Calculations on titanium tin vanadium sulfide (TiSn₂V₂S₆) (#12) with r2SCAN yield a C46 of -2.7 GPa.
With r2SCAN+rVV10, we obtain for Ag₂GeTe₂S (#36) a C11 of 59.7 GPa, a C12 of 44.0 GPa, a C13 of 38.0 GPa, a C22 of 71.4 GPa, a C23 of 34.0 GPa and a C33 of 76.3 GPa.
Calculations on yttrium nickel germanide (Y₂NiGe₄) (#38) with r2SCAN yield a C11 of 175 GPa, a C12 of 42.3 GPa, a C13 of 68.2 GPa, a C22 of 163 GPa, a C23 of 61.6 GPa and a C33 of 133 GPa.
With r2SCAN, we obtain for yttrium gallium germanide (Y₄Ga₂Ge₅) (#10) a C11 of 162 GPa, a C12 of 50.0 GPa, a C13 of 43.9 GPa, a C22 of 150 GPa, a C23 of 42.8 GPa and a C33 of 161 GPa.
With r2SCAN, we obtain for Fe5Pd6Pt (Immm) a C44 of 93.0 GPa, a C55 of 106 GPa and a C66 of 93.6 GPa.
With r2SCAN, we obtain for Sr3Zn4Al2 (C2/m) a C46 of -6.6 GPa.
Calculations on Bi2O2(SO3) (P1) with r2SCAN yield a C44 of 35.3 GPa, a C55 of 38.8 GPa, a C66 of 34.6 GPa, a C14 of -9.5 GPa, a C15 of -13.1 GPa and a C16 of 8.9 GPa.
Calculations on La₄O₄Se₂S (#38) with r2SCAN yield a C11 of 142 GPa, a C12 of 48.2 GPa, a C13 of 49.6 GPa, a C22 of 174 GPa, a C23 of 60.0 GPa and a C33 of 120 GPa.
Calculations on intermetallic ZnGa₃ (#123) with r2SCAN yield a C11 of 74.2 GPa, a C12 of 63.4 GPa, a C13 of 56.3 GPa, a C33 of 70.4 GPa, a C44 of 3.8 GPa and a C66 of 13.6 GPa.
Calculations on NaAu(IO₃)₄ (#1) with r2SCAN yield a C11 of 29.2 GPa, a C12 of 8.9 GPa, a C13 of 14.5 GPa, a C22 of 52.2 GPa, a C23 of 11.5 GPa and a C33 of 71.0 GPa.
Calculations on Li5Nb6O18 (P1) with r2SCAN yield a C24 of -7.6 GPa, a C25 of -11.7 GPa, a C26 of 1.2 GPa, a C34 of -0.6 GPa, a C35 of -10.2 GPa and a C36 of 6.0 GPa.
Calculations on C₁₂H₈Br₂CoN₄ (#2) with r2SCAN+rVV10 yield a C11 of 27.9 GPa, a C12 of 3.4 GPa, a C13 of 9.0 GPa, a C22 of 22.9 GPa, a C23 of 11.1 GPa and a C33 of 46.3 GPa.
With r2SCAN+rVV10, we obtain for copper(II) telluride (#164) a C11 of 64.3 GPa, a C12 of 38.8 GPa, a C13 of 18.8 GPa, a C33 of 38.2 GPa, a C44 of 10.1 GPa and a C14 of 0.2 GPa.
Calculations on strontium nickel gold phosphide (Sr₂NiAuP₂) (#187) with r2SCAN yield a C11 of 158 GPa, a C12 of 74.3 GPa, a C13 of 36.4 GPa, a C33 of 110 GPa and a C44 of 36.1 GPa.
With r2SCAN, we obtain for Y4AsP2Se (P2/m) a C46 of 19.2 GPa.
Calculations on zinc titanium nitride (#33) with r2SCAN yield a C11 of 263 GPa, a C12 of 139 GPa, a C13 of 126 GPa, a C22 of 253 GPa, a C23 of 131 GPa and a C33 of 231 GPa.